DFT results

| Crystal | Space group | Method | Result |
|---|---|---|---|
| Lu2GeI2 | R-3m | r²SCAN | density-of-states mass of the electrons 1.90 mₑ; density-of-states mass of the holes 2.06 mₑ; electrons' least distance to the next band, among the states near their edge 2.45 eV; electron mass in the lightest direction 0.25 mₑ; electron mass in the heaviest direction 10.74 mₑ; distance from the electrons' edge to the other spin's 0.00 eV |
| zircon-type ScPO4 | I41/amd | a calculation of effective masses (r2SCAN on HSE06's structure, without spin-orbit coupling) | density-of-states mass of the electrons 17.80 mₑ; density-of-states mass of the holes 3.95 mₑ; mean hole mass 2.60 mₑ; electrons' least distance to the next band, among the states near their edge 0.00 eV; electron mass in the lightest direction 3.18 mₑ; electron mass in the heaviest direction 23.43 mₑ |